ordered Sr$_{0.5}$Ca$_{0.5}$Ga$_2$ (Immm) by r²SCAN => energy above the convex hull 21 meV/atom, cohesive energy 3.12 eV atom⁻¹, density of states at the Fermi level 0.39 per eV per atom, Sommerfeld parameter γ from the bare DOS at E$_F$ 2.76 mJ/(mol K²), D$_{calc}$ 4.62 g/cc
S$_4$I$_2$O$_{15}$ (P1) by r²SCAN+rVV10 => vib. entropy (50 K) 55 J/(mol K), vib. entropy (100 K) 141 J/(mol K), vib. entropy (200 K) 290 J/(mol K), vib. entropy (298 K) 412 J/(mol K), vib. entropy (600 K) 691 J/(mol K), vib. entropy (1000 K) 932 J/(mol K)
In2BiAs (I-42d) by r²SCAN+rVV10 => heat capacity at constant volume (50 K) 46.8 J/(mol K), heat capacity at constant volume (100 K) 76.0 J/(mol K), heat capacity at constant volume (200 K) 92.4 J/(mol K), heat capacity at constant volume (298 K) 96.4 J/(mol K), heat capacity at constant volume (600 K) 98.8 J/(mol K), heat capacity at constant volume (1000 K) 99.6 J/(mol K)
BaMnCoP$_2$, film, in (100) orientation,, about 8 Å thick, with Cu for the outermost Mn by PBEsol+DMFT => electronic heat capacity coefficient 13.390 mJ/(mol K²)
Y$_5$Bi$_4$P (I4/m) by r²SCAN+rVV10 => energy above the convex hull 50 meV/atom, cohesive energy 4.78 eV atom⁻¹, density of states at the Fermi level 0.13 per eV per atom, Sommerfeld parameter γ from the bare DOS at E$_F$ 3.0 mJ/(mol K²), D$_{calc}$ 7.41 g/cc, spin-orbit-corrected formation energy per atom -1.228 eV atom⁻¹
Pt2AgGa (P4/mmm) by GGA-PBEsol => lowest optical phonon frequency at Γ (imaginary shown as negative) 68.72 cm^-1, direction-averaged CLTE at 300 K 11.47 ppm/°C, mode-averaged Grüneisen parameter at T = 300 K 2.470, Cp (300 K) 99.32 J/(mol K), standard entropy at 298.15 K 157.52 J/(mol K)
AuAlTe$_2$ (I-42d), element: Au by r²SCAN+rVV10, harmonic => upper edge divided by lower edge of the lowest-frequency gap in the r2SCAN phonon spectrum (set to 1 without a gap) 1.89, vibrational zero-point energy at the r²SCAN level 26.1 meV/atom, r2SCAN vibrational entropy at 298 K 175.2 J/(mol K), average vibrational frequency of Au (r2SCAN) 52 cm^-1, mean force constant of Au (r2SCAN) 50 N/m, single-axis r.m.s. atomic displacement √⟨u²⟩ of Au at T = 0 K (r2SCAN meta-GGA) 0.0509 Å
Ni$_5$Cu$_2$Zn$_4$ (P-1) by r²SCAN => energy above the convex hull 76 meV/atom, cohesive energy 3.47 eV atom⁻¹, density of states at the Fermi level 0.57 per eV per atom, Sommerfeld parameter γ from the bare DOS at E$_F$ 14.9 mJ/(mol K²), D$_{calc}$ 8.95 g/cc